With PBE, we obtain for CdO4Zn3 in P3m1 a volume of the unit cell of 107.8 Å³ and a number of atoms in the cell of 8.

Calculations on CdS4Sc2 in I-4 with WC yield a volume of the unit cell of 354.9 Å³ and a number of atoms in the cell of 14.

Calculations on Be2Hg2Te7Zn3 in R3m with r2SCAN yield a volume of the unit cell (hexagonal axes) of 1205 Å³ and a number of atoms in the cell of 42.

With HSE06, we obtain for S3SiZn in P-1 a volume of the unit cell (Z = 2) of 234.2 Å³.

Calculations on CuScS2 in P3m1 with vdW-DF3-opt2 yield a volume of the unit cell of 71.80 Å³ and a number of formula units Z of 1.

With LDA, we obtain for GeSi7Sn2 in Imm2 a volume of the unit cell (20 atoms) of 442.3 Å³.

Calculations on Co3Cu2Ni3 in R-3m with PBE yield a volume of the unit cell (hexagonal axes) of 269.5 Å³ and a number of formula units Z of 3.

Calculations on In2IrSr in Cmcm with r2SCAN yield a volume of the unit cell of 387.8 Å³, a number of formula units Z of 4 and a volume per atom of 24.24 Å³.